Computed values

| Formula | Symmetry | Case | Method | Result |
|---|---|---|---|---|
| rhombohedral CaTi₄Sn₃O₁₂ | No. 148 | - | HSE06 | calculated band gap Eg 2.8 eV |
| orthorhombic lithium tetraselenophosphate (Li₃PSe₄) | No. 31 | under biaxial strain of -2.4% in the (010) plane, other dimensions fixed | PBEsol | average in-plane stress (tensile positive) -1.581 GPa |
| tetragonal RbYSe₄ | No. 125 | - | r²SCAN+rVV10 | E_hull 0.0 meV atom⁻¹; E_coh 4.03 eV/atom; calculated density 4.89 g/cm3 |
| Ni15O28 | P-1 | - | r²SCAN+U | E_form -0.7 eV/atom |
| orthorhombic CrMnAlC | No. 51 | double counting: fixed, bands: r2scan, kelvin: 600 | r²SCAN+DMFT at 600 K with a fixed double counting | magnetic-ion character at the poorer band edge in DMFT, set to 0 if gapless or if a wide band determines the gap 0.00 % |
| film of aluminum fluoride (0001) [R3̄c] on niobium pentoxide (100) [C2/c] | - | - | r²SCAN+rVV10 with HSE06 band edges | valence band offset (AlF₃ relative to Nb₂O₅) -2.80 eV; conduction band offset (AlF₃ relative to Nb₂O₅) 3.84 eV |
| tetragonal Cs₂SeI₂Br₄ | No. 139 | - | r²SCAN+rVV10 | conduction-band effective mass along c 0.031 mₑ |
| W2RuPt | I4/mmm | - | vdW-DF3-opt1 | calculated band gap Eg 0.0 eV |
| trigonal LuGa₃Al₂ | No. 164 | - | r2SCAN | density of states within about 0.2 eV of the Fermi energy 0.188 states/eV per atom; ωp ∥ c 3.768 eV; basal-plane ρλ 19.61 10⁻¹⁶ Ω m² |
| monoclinic CaLaC₄ | No. 12 | - | r2SCAN | absolute value of eQV_zz/h at the lanthanum nucleus 65.0 MHz; highest La NQR frequency 13.9 MHz |
| rhombohedral GaCrF₆ | No. 148 | - | r²SCAN+U | calculated density 4.21 g/cm3; E_hull (compound itself excluded from the hull) 1 meV atom⁻¹ |
| trigonal In₃Ga₃P₂As₄ | No. 156 | - | r2SCAN | shear modulus (VRH average) 37.72 GPa; Young's modulus (Voigt–Reuss–Hill average) 95.29 GPa; c11 120.0 GPa; c12 44.70 GPa; c13 31.49 GPa |